Calculated properties

Within r²SCAN with HSE06 band edges, a nitrogen-for-oxygen substitution (N_O) in monoclinic Nb2SrO6 (Wyckoff 4e, x = 0.45, y = 0.64, z = 0.71) is found to have a ZPL (e⁻ capture at q = 0) of 2.62 eV.